GaSb/In0.8125Ga0.1875P0.3125Sb0.6875 heterojunction, coherently strained to (001)-oriented GaSb by HSE06+SOC -> valence band discontinuity ΔEv (positive if higher in GaSb) 0.046 eV, computed energy gap of GaSb 0.589 eV
CdxMg1−xSe (x = 0.0625)/InP heterojunction, coherently strained to (110)-oriented Cd0.0625Mg0.9375Se by HSE06+SOC -> valence band discontinuity ΔEv (positive if higher in Cd0.0625Mg0.9375Se) -1.34 eV, computed energy gap of Cd0.0625Mg0.9375Se 3.33 eV, computed energy gap of InP 1.24 eV
Cd0.25Mg0.75S0.3125Se0.6875/In0.375Ga0.625As0.8125Sb0.1875 on InP(110) by HSE06+SOC -> valence band discontinuity ΔEv (positive if higher in Cd0.25Mg0.75S0.3125Se0.6875) -1.909 eV, computed energy gap of Cd0.25Mg0.75S0.3125Se0.6875 3.036 eV, computed energy gap of In0.375Ga0.625As0.8125Sb0.1875 0.523 eV
GaN/Al0.125Ga0.875N on ZnO(0001) by HSE06+SOC (remark: this method failed a lab check: barrier for holes) -> valence band discontinuity ΔEv (positive if higher in GaN) 0.065 eV
β-AlxIn1−xGaO3 (x = 0.75)/β-Al0.75In0.5Ga0.75O3 heterojunction, coherently strained to (−201)-oriented β-Al0.75In0.5Ga0.75O3 by a dielectric-dependent hybrid+SOC (remark: this method failed a lab check: barrier for holes) -> valence band discontinuity ΔEv (positive if higher in β-Al0.75In0.25GaO3) -0.160 eV
Al0.75Ga0.25As0.375P0.4375Sb0.1875/Ge on Ge(110) by HSE06+SOC -> valence band discontinuity ΔEv (positive if higher in Al0.75Ga0.25As0.375P0.4375Sb0.1875) -0.903 eV, computed energy gap of Al0.75Ga0.25As0.375P0.4375Sb0.1875 1.616 eV, computed energy gap of Ge 0.716 eV
AlxGa1−xN (x = 0.4375)/AlxGa1−xN (x = 0.6875) heterojunction, coherently strained to (0001)-oriented GaN by HSE06+SOC (remark: this method failed a lab check: barrier for holes) -> valence band discontinuity ΔEv (positive if higher in Al0.4375Ga0.5625N) 0.125 eV
AlxGa1−xN (x = 0.1875)/InxAl1−xN (x = 0.125) heterojunction, coherently strained to (0001)-oriented Al0.1875Ga0.8125N by HSE06+SOC (remark: this method failed a lab check: barrier for holes) -> valence band discontinuity ΔEv (positive if higher in Al0.1875Ga0.8125N) 0.339 eV